[rev-vdW-DF2] HfSiTe4 (Cmc21): cell volume (24 atoms) = 702.7 Å³
[DFT-HSE06] NaTaN2 (Cm): cell volume V (Z = 2) = 95.12 Å³